First-principles data

At the PBEsol+DMFT level, Al₅Ni₄Co (space group No. 156) shows a Sommerfeld coefficient of 23.49 mJ/(mol K²).
At the r²SCAN level, AlGa₂BAs₄ (space group No. 111) shows a softest optical mode frequency at q = 0 (negative if unstable) of 92.13 cm-1, a mean linear expansion coefficient α at 300 K of 5.541 ×10⁻⁶ K⁻¹, a mode-averaged Grüneisen parameter at T = 300 K of 0.788, a constant-pressure heat capacity (Cp) at 300 K of 175.36 J/(mol K) and an entropy S at T = 298.15 K of 216.00 J/(mol K).